DFT results

## (110)-oriented In31MoTe16S32 surface (Cm, no. 8)
r²SCAN+rVV10 results
remark: may be polar
surface energy: 0.51 J/m2

## (010)-oriented RaSbO2Br surface (Cmcm, no. 63)
r²SCAN+rVV10 results
surface energy: 0.47 J/m2

## (010)-oriented Sr3Ir2Ga4 surface (C2/m, no. 12), 6.7 Å thick layer
DFT-HSE06 results
remark: doubtful: it includes the strain energy of another functional's geometry
surface energy: 0.89 J/m2

## (010)-oriented Th5GeS4 surface (Immm, no. 71)
DFT-r2SCAN results
surface energy: 0.87 J/m2

## (001)-oriented SrIrIn2 surface (Cmcm, no. 63), 12.1 Å thick layer
DFT-r2SCAN results
surface energy: 0.94 J/m2

## (10-12)-oriented K2Br surface (P63/mmc, no. 194)
DFT-r2SCAN results
surface energy: 0.16 J/m2

## Pb6O4(BO3)(NO3) (Pmmn, no. 59), (010) surface plane, Pb termination above Pb and 2 O
r²SCAN+rVV10 results
surface energy: 0.62 J/m2

## (001)-oriented Mo2As3 surface (C2/m, no. 12), MoAs termination above As
DFT-r2SCAN results
surface energy: 1.48 J/m2

## (11-24)-oriented TbZnAl surface (P63/mmc, no. 194)
DFT-r2SCAN results
surface energy: 1.30 J/m2

## (111)-oriented Ba3WO6 surface (Fm-3m, no. 225)
DFT-r2SCAN results
remark: perhaps lowered by a distortion
surface energy: 0.51 J/m2

## (10-11)-oriented SmFe4Co surface (P-6m2, no. 187)
DFT-r2SCAN results
surface energy: 2.05 J/m2

## Hf2Ni3P3 (Pnma), (100) surface, no spin
DFT-r2SCAN results
surface energy: 1.93 J/m2

## (11-23)-oriented Li2BiCo3O8 surface (R-3m, no. 166), NM calculation
r²SCAN+U results
remark: may be polar
surface energy: 1.65 J/m2

## Zn3In20SnO32 (P-43m), (100) surface
r²SCAN+rVV10 results
surface energy: 0.90 J/m2

## HoRh3Ge7 (R-3c), (11-20) surface
r²SCAN+rVV10 results
surface energy: 1.45 J/m2

## HfZrCu (C2/m), (31-1) surface
DFT-r2SCAN results
surface energy: 2.06 J/m2

## (0001)-oriented WRe2Os2C2 surface (P63/mmc, no. 194)
DFT-r2SCAN results
surface energy: 2.98 J/m2

## SrMg4Sn2 (P42/mnm), (201) surface
DFT-r2SCAN results
surface energy: 0.71 J/m2

## (10-11)-oriented BaCu2Ga surface (R-3m, no. 166), half a layer of Ga termination above Cu
DFT-r2SCAN results
surface energy: 0.92 J/m2

## (100)-oriented NiAs2S4 surface (P21/c, no. 14), NM calculation
r²SCAN+rVV10 results
surface energy: 0.19 J/m2

## (100)-oriented PtAu surface (Cmmm, no. 65), 9.7 Å thick layer
DFT-HSE06 results
remark: doubtful: it includes the strain energy of another functional's geometry
surface energy: 1.73 J/m2

## WB2S4 (P3m1), (01-13) surface
r²SCAN+rVV10 results
remark: may be polar
surface energy: 0.99 J/m2

## (210)-oriented HoCd surface (Pm-3m, no. 221)
DFT-r2SCAN results
surface energy: 1.26 J/m2

## Pb15PdS32 (I4), (100) surface
DFT-r2SCAN results
surface energy: 0.39 J/m2